Computed values

In the lab, unstrained MoSi2 (C11b, I4/mmm) shows a refractive index of 4.778 (single crystal, at 1239.8 nm, in the basal plane, ellipsometry).
Q: What does Hartree-Fock give for beta-molybdenum disilicide (-0.5% uniaxial strain along [11-20])?
A: The strong-absorption onset (α = 10 μm⁻¹) is 6.423 eV, the 589 nm reflectivity is 28.88 %, the n at 589 nm is 3.323, the k (589 nm) is 0.000, the n at 193 nm is 4.862 and the k (193 nm) is 0.148.

Task: estimate the B1WC result for monoclinic Au2Na2PRb2Sb (Pm).
Answer: strong-absorption onset (α = 10 μm⁻¹) 1.949 eV, 589 nm reflectivity 33.96 %, n at 589 nm 3.656, k (589 nm) 0.682, n at 193 nm 1.149 and k (193 nm) 1.576

In the lab, unstrained AgGaSe2 (chalcopyrite, I-42d) shows a refractive index of 2.57.
Q: What does HSE06 give for chalcopyrite silver gallium selenide (+3.38% shear strain between [001] and [110])?
A: The strong-absorption onset (α = 10 μm⁻¹) is 2.956 eV, the 589 nm reflectivity is 22.41 %, the n at 589 nm is 2.779, the n at 193 nm is 2.280 and the k (193 nm) is 1.490.